DFT results

KLaZr2O6 [Imm2] / GW (G0W0@PBEsol) / calculated E_g: 5.4 eV
Fd-3m CoCr2O4(100) on Fd-3m MgAl2O4(100) / r2SCAN+rVV10 with HSE06 band edges / E_v(CoCr2O4) - E_v(MgAl2O4): 1.95 eV / E_c(CoCr2O4) - E_c(MgAl2O4): -1.46 eV
P-62m Pd2Si(0001) on Pm-3m LaSn3(111) / r2SCAN+rVV10 / work per unit area to separate the interface into two free surfaces: 2.17 J m-2 / shortest interatomic distance across the interface: 2.63 Å / contact potential difference Φ(Pd2Si) − Φ(LaSn3): 1.01 eV
AgAsO3 [#148], electrons as charge carriers / HSE06 + spin-orbit coupling / (PF/τ)_max (300 K): 2.3 ×10¹⁰ W/(m K² s) / (PF/τ)_max (600 K): 6.3 ×10¹⁰ W/(m K² s) / (PF/τ)_max (900 K): 11 ×10¹⁰ W/(m K² s)
ordered Cd0.5Zn0.5O [#33] / r2SCAN / spontaneous polarisation: 72.9 μC cm⁻² / upper limit of the energy barrier to polarisation reversal: 48.4 meV/atom / polar well depth ΔE per atom (upper bound): 48.4 meV/atom / upper limit of the intrinsic coercive field: 16.3 MV/cm / total-energy difference E(nonpolar reference) − E(polar): 48.4 meV/atom
La4Co2Cu [Cmcm] / r2SCAN / ρ × λ (worst axis): 26.8 ×10⁻¹⁶ Ω m²
CaIr2SiGe [#107], (100) biaxial strain, ε_∥ = +2%, ε_⊥ = 0 / WC / calculated E_g: 0.0 eV
Hf3TaRu2 [#123] / r2SCAN / Hf 5d orbital occupancy per atom: 2.9 / occupied Hf 5d band centre relative to E_F: -2.43 eV / Ta 5d orbital occupancy per atom: 4.0 / occupied Ta 5d band centre relative to E_F: -1.59 eV / Ru 4d orbital occupancy per atom: 7.4 / occupied Ru 4d band centre relative to E_F: -2.66 eV
Ti4Nb4Ir [I4/mmm], (100) surface, 9.6 Å film / LDA / electronic DOS in a window of about ±0.2 eV centered on the Fermi energy: 1.179 states/eV per atom
In2BP3O12 [P63/m], (10-12) surface, ending in O (out of InO) over half a plane of O, half a plane of O, half a plane of O, half a plane of O, P, P, In (out of InO) and 2 O / r2SCAN / filled surface-state position with respect to the VB maximum: 1.50 eV / offset of the empty surface band minimum below the bulk CBM: 0.80 eV / tensile surface stress τ averaged over in-plane directions: 1.2 N/m
CaAg4Al4 [#87] / r2SCAN / unscreened Drude plasma frequency ħω_p: 3.73 eV / unscreened plasma energy (minimum over polarisation directions): 3.29 eV / first (lowest) plasmon energy: 10.70 eV / plasmonic quality factor −ε_1/ε_2 at 633 nm: 0.09 / solar absorptance α_s (opaque): 39 % / visible light transmittance of a 10 nm film: 18 %
Mo2GaC [#160] / PBEsol / bulk modulus K: 214 GPa